formula; space group; theory; result
In2SnTe4; P-42m; r2SCAN+rVV10; "field gradient Vzz (Te) -27.3 ×10²¹ V/m²; field gradient's asymmetry (Te) 0.40"
LaMg2Zn2In2; R-3m; r²SCAN; "field gradient Vzz (La) 1.27 ×10²¹ V/m²; field gradient's asymmetry (La) 0.00; quadrupole coupling size (La) 6.35 MHz; highest NQR line (La) 1.36 MHz; field gradient Vzz (Mg) -0.68 ×10²¹ V/m²; field gradient's asymmetry (Mg) 0.00"
CaNiPdP2; I-4m2; r²SCAN; "field gradient Vzz (Ca) -0.55 ×10²¹ V/m²; field gradient's asymmetry (Ca) 0.00; quadrupole coupling size (Ca) 0.546 MHz; highest NQR line (Ca) 0.117 MHz; field gradient Vzz (Ni) 0.87 ×10²¹ V/m²; field gradient's asymmetry (Ni) 0.00"
Mg8CuIn2; Immm, No. 71; r²SCAN; "field gradient Vzz (Cu) 1.22 ×10²¹ V/m²; field gradient's asymmetry (Cu) 0.90; quadrupole coupling size (Cu) 6.47 MHz; highest NQR line (Cu) 3.64 MHz; field gradient Vzz (In) -3.50 ×10²¹ V/m²; field gradient's asymmetry (In) 0.22"
CrZrVO6; P42nm; r2SCAN+U; "field gradient Vzz (Cr) 2.54 ×10²¹ V/m²; field gradient's asymmetry (Cr) 0.43; quadrupole coupling size (Cr) 9.22 MHz; highest NQR line (Cr) 4.75 MHz; field gradient Vzz (Zr) 5.85 ×10²¹ V/m²; field gradient's asymmetry (Zr) 0.21"
Y3ScO6; R-3; r²SCAN; "field gradient Vzz (Y) -7.29 ×10²¹ V/m²; field gradient's asymmetry (Y) 0.31"
Rb2LiVSe4; Fddd, No. 70; r2SCAN+rVV10; "field gradient Vzz (Se) 3.81 ×10²¹ V/m²; field gradient's asymmetry (Se) 0.22"
Tb4GaSbS9; Aea2; r²SCAN; "field gradient Vzz (Ga) -1.89 ×10²¹ V/m²; field gradient's asymmetry (Ga) 0.57; quadrupole coupling size (Ga) 7.83 MHz; highest NQR line (Ga) 4.12 MHz; field gradient Vzz (Sb) -25.6 ×10²¹ V/m²; field gradient's asymmetry (Sb) 0.65"
PdCuAg4; C2/m; r²SCAN; "field gradient Vzz (Pd) 0.96 ×10²¹ V/m²; field gradient's asymmetry (Pd) 0.66; quadrupole coupling size (Pd) 15.3 MHz; highest NQR line (Pd) 4.28 MHz; field gradient Vzz (Cu) -1.52 ×10²¹ V/m²; field gradient's asymmetry (Cu) 0.03"
Sc2ZnGe2; P4/mbm, No. 127; r²SCAN; "field gradient Vzz (Sc) 1.71 ×10²¹ V/m²; field gradient's asymmetry (Sc) 0.93; quadrupole coupling size (Sc) 9.12 MHz; highest NQR line (Sc) 1.77 MHz; field gradient Vzz (Zn) -1.04 ×10²¹ V/m²; field gradient's asymmetry (Zn) 0.00"
Gd2AsCl2; P-3m1; r2SCAN+rVV10; "field gradient Vzz (Gd) 2.19 ×10²¹ V/m²; field gradient's asymmetry (Gd) 0.00; quadrupole coupling size (Gd) 67.2 MHz; highest NQR line (Gd) 33.6 MHz; field gradient Vzz (As) 0.76 ×10²¹ V/m²; field gradient's asymmetry (As) 0.00"
NaCaLaCl6; P-31c, No. 163; r2SCAN+rVV10; "field gradient Vzz (Na) 0.169 ×10²¹ V/m²; field gradient's asymmetry (Na) 0.00; quadrupole coupling size (Na) 0.425 MHz; highest NQR line (Na) 0.212 MHz; field gradient Vzz (Ca) 0.64 ×10²¹ V/m²; field gradient's asymmetry (Ca) 0.00"
YAg2Ga; P63/mmc, No. 194; r²SCAN; "field gradient Vzz (Y) -0.84 ×10²¹ V/m²; field gradient's asymmetry (Y) 0.00; field gradient Vzz (Ag) -0.31 ×10²¹ V/m²; field gradient's asymmetry (Ag) 0.00; field gradient Vzz (Ga) 7.77 ×10²¹ V/m²; field gradient's asymmetry (Ga) 0.00"
RbTl(CO3)2; C2/c, No. 15; r²SCAN; "field gradient Vzz (C) 2.80 ×10²¹ V/m²; field gradient's asymmetry (C) 0.13"
YMgZr2N; P4/mmm, No. 123; r²SCAN; "field gradient Vzz (Y) -9.62 ×10²¹ V/m²; field gradient's asymmetry (Y) 0.00; field gradient Vzz (Mg) -0.03 ×10²¹ V/m²; field gradient Vzz (Zr) -16.7 ×10²¹ V/m²; field gradient's asymmetry (Zr) 0.42; quadrupole coupling size (Zr) 70.9 MHz"
Y3Ir9Sn3Si2; P-62m, No. 189; r²SCAN; "field gradient Vzz (Y) 1.15 ×10²¹ V/m²; field gradient Vzz (Sn) -2.84 ×10²¹ V/m²; field gradient's asymmetry (Sn) 0.80; field gradient Vzz (Si) -1.74 ×10²¹ V/m²; field gradient's asymmetry (Si) 0.00"
SrAg3Ni4O12; Im-3, No. 204; r2SCAN+U; "field gradient Vzz (Ag) -7.58 ×10²¹ V/m²; field gradient's asymmetry (Ag) 0.25; field gradient Vzz (Sr) 0.00 ×10²¹ V/m²; field gradient Vzz (Ni) -1.26 ×10²¹ V/m²; field gradient's asymmetry (Ni) 0.00; quadrupole coupling size (Ni) 4.95 MHz"
(NH3OH)2SiF6·2H2O; C2/c; r2SCAN+rVV10; "field gradient Vzz (N) 8.97 ×10²¹ V/m²; field gradient's asymmetry (N) 0.16; quadrupole coupling size (N) 4.43 MHz; highest NQR line (N) 3.50 MHz; field gradient Vzz (Si) -0.64 ×10²¹ V/m²; field gradient's asymmetry (Si) 0.00"
Sc6Mg5Zn; Cmmm, No. 65; r²SCAN; "field gradient Vzz (Zn) 0.22 ×10²¹ V/m²; field gradient's asymmetry (Zn) 0.83; quadrupole coupling size (Zn) 0.640 MHz; highest NQR line (Zn) 0.174 MHz"
C6H8Cl2N2Pt; P2/c, No. 13; r2SCAN+rVV10; "field gradient Vzz (N) -3.33 ×10²¹ V/m²; field gradient's asymmetry (N) 0.88; quadrupole coupling size (N) 1.64 MHz; highest NQR line (N) 1.60 MHz; field gradient Vzz (Cl) 17.3 ×10²¹ V/m²; field gradient's asymmetry (Cl) 0.19"
FrPaTe3; Pm-3m, No. 221; r2SCAN+rVV10; "field gradient Vzz (Fr) 0.00 ×10²¹ V/m²; field gradient Vzz (Pa) 0.00 ×10²¹ V/m²; field gradient Vzz (Te) -3.59 ×10²¹ V/m²; field gradient's asymmetry (Te) 0.00"
V2MoPt8; C2/m, No. 12; r²SCAN; "field gradient Vzz (V) -1.65 ×10²¹ V/m²; field gradient's asymmetry (V) 0.97; quadrupole coupling size (V) 2.07 MHz; highest NQR line (V) 0.399 MHz; field gradient Vzz (Mo) 0.87 ×10²¹ V/m²"
NiTiWO6; P-31c, No. 163; r2SCAN+U; "field gradient Vzz (Ni) -0.188 ×10²¹ V/m²; field gradient's asymmetry (Ni) 0.00; quadrupole coupling size (Ni) 0.738 MHz; highest NQR line (Ni) 0.369 MHz; field gradient Vzz (Ti) 1.44 ×10²¹ V/m²; field gradient's asymmetry (Ti) 0.00"
ruthenium metal; -; r²SCAN; "field gradient Vzz (Ru) -1.19 ×10²¹ V/m²; field gradient's asymmetry (Ru) 0.00; quadrupole coupling size (Ru) 13.2 MHz; highest NQR line (Ru) 3.97 MHz"